Simulation summary

r2SCAN run on F3Sn (R-3) finished: density = 4.28 g/cm³, energy above competing phases = 29 meV/atom, cohesive energy = 4.05 eV/atom